We ran r²SCAN on Fe6Ga [R-3m] (remark: metallic, and in good metals electrons carry most of the heat) and found that its carrier thermal conductivity LσT at 300 K calculated with PBEsol is 26 W/m-K, its ratio of bulk modulus to shear modulus is 2.40, its longitudinal sound velocity is 5.75 km/s, its transverse elastic wave velocity v_t is 2.98 km/s, its mean sound velocity v_m is 3.33 km/s, its Debye temperature T_D is 434 K and its minimal lattice thermal conductivity (k_min) is 1.2 W/m-K. We ran r2SCAN+rVV10 on CsSe3Sn [P-1] (remark: without LO-TO splitting) and found that its highest-frequency Γ mode without LO–TO splitting is 252 1/cm. We ran r²SCAN on CaTa2O6 [C2/m] and found that its electron density-of-states effective mass is 1.9 m_0, its conduction-band effective DOS at 300 K is 6.5e+19 cm⁻³, its energy difference between the first and second conduction bands is 0.41 eV, its m_h is 1.8 m_0, its valence-band density-of-states effective mass is 3.0 m_0 and its valence-band effective DOS at 300 K is 1.3e+20 cm⁻³. When Ca2Cl2NiO10Te4 [P-1] (at 300 K) is calculated with r2SCAN+U, the third- to second-order force ratio F_3/F_2 in percent at classical thermal displacements is 15, the percentage contribution of four-phonon processes to the scattering of heat-carrying phonons is 15 and the percentage contribution of tunneling to thermal conductivity is 24. We ran r²SCAN on the (001) face of Cs2GeLi2O4 [P-1] (Cs termination above O, from the bulk band edges) and found that its surface ionization potential (IP) is 3.15 eV. We ran r²SCAN on NpO8P2Yb [C2] and found that its Yb atomic magnetic moment μ(Yb) is -0.67 Bohr magnetons and its Np atomic magnetic moment μ(Np) is 3.28 Bohr magnetons. When AgB3BaS6 [Cc] is calculated with r²SCAN, the minimum B–S interatomic distance is 1.78 Å, the minimum Ag–S interatomic distance is 2.53 Å and the minimum Ba–S interatomic distance is 3.18 Å. We ran r²SCAN on NaIrIn3 [Cmmm] and found that its average QTAIM atomic volume of Na is 9.6 Å^3, its average QTAIM atomic volume of Ir is 25.9 Å^3 and its average QTAIM atomic volume of In is 25.6 Å^3. When Lu4O12Zr3 [P1] is calculated with r²SCAN, the modulus of rigidity is 81.5 GPa, the elastic modulus (E) is 213 GPa, the Poisson coefficient is 0.31, the density ρ is 8.06 g/cc, the B is 185 GPa and the universal anisotropy factor A_U is 0.37. When Al3C5Ti3 [P63/mmc] is calculated with r²SCAN (remark: metallic, and in good metals electrons carry most of the heat), the ratio of bulk modulus to shear modulus is 1.31, the longitudinal sound velocity is 10.3 km/s, the transverse elastic wave velocity v_t is 6.34 km/s, the mean sound velocity v_m is 7.00 km/s, the Debye temperature T_D is 947 K and the minimal lattice thermal conductivity (k_min) is 2.6 W/m-K. When FeGaMnPt [F-43m] (on the lattice of MnFeNiGa) is calculated with r²SCAN, the density of states N(E) averaged over approximately E_F ± 0.2 eV is 0.568 states/eV per atom, the average band velocity magnitude at E_F is 2.267 10⁵ m/s, the spin polarization near the Fermi level is 56.21 % and the highest spin moment of any atom is 3.122 Bohr magnetons. We ran r²SCAN on As2LuNi4 [P42/mnm] and found that its E_F-referenced center of mass of the occupied As 4s partial DOS is -12.67 eV, its n(As 4p) per atom summed over filled states is 3.8 and its E_F-referenced center of mass of the occupied As 4p partial DOS is -5.00 eV.